Calculated properties

Q: What does HSE06 hybrid DFT give for C<sub>16</sub>H<sub>12</sub>Ag<sub>2</sub>N<sub>8</sub> (P-1)?
A: The calculated band gap is 3.6 eV.

Q: What does r2SCAN meta-GGA give for Sc<sub>3</sub>BiN<sub>2</sub> (P6<sub>3</sub>/mmc)?
A: The calculated band gap is 0.0 eV.